Computed values

- TiRu₄Ga₅ (P4/nmm, #129): r²SCAN unit cell volume (20 atoms) 278.8 Å³
- Sr₂Au₂Bi (P4/mbm, #127): DFT-LDA unit cell volume (10 atoms) 269.7 Å³
- TaNbAu (P4/nmm): r2SCAN+SOC unit cell volume (Z = 2) 105.9 Å³, volume per atom 17.65 Å³
- Co₄Ni (Immm, #71): r²SCAN unit cell volume 107.2 Å³, number of formula units Z 2
- Zn5S3Se2 (R3m): PET-MAD-S 1.6 (machine-learned potential) unit cell volume (hexagonal axes) 624.7 Å³, number of atoms in the cell 30, volume per atom 20.82 Å³
- K3Lu(PO4)2 (P-3): r2SCAN0 unit cell volume (42 atoms) 609.8 Å³
- Pd2CuAl (I4/mmm): GAM unit cell volume (8 atoms) 114.3 Å³
- zircon-type LuPO4 (I41/amd): RPBE unit cell volume 293.3 Å³, number of formula units Z 4